First-principles data

When an YMgAu₂(111) slab (Fm3̄m, no. 225) (Mg termination above Au and, on the other side, Au termination above Y) is calculated with r2SCAN, the mean surface energy is 1.10 J/m² and the mean tensile surface stress averaged over directions is 0.4 N/m. When a Ca₅Pt₃(110) slab (I4/mcm, no. 140) (Ca₂Pt₂ termination above 2 Ca and, on the other side, 2 Ca termination above Pt) is calculated with r2SCAN, the mean surface energy is 0.90 J/m² and the mean tensile surface stress averaged over directions is 0.0 N/m. When a Zn₃Mn₃O₈(111̄) slab (C2/m, no. 12) (half a layer of Zn termination above 2 O and, on the other side, half a layer of Zn termination above Mn₂O₄) is calculated with r2SCAN, the mean surface energy is 0.94 J/m² and the mean tensile surface stress averaged over directions is 2.1 N/m. When a La₂YSi₂(110) slab (P4/mbm, no. 127) (2 Y termination above La and, on the other side, La termination above Si) is calculated with r2SCAN, the mean surface energy is 1.24 J/m² and the mean tensile surface stress averaged over directions is 1.2 N/m.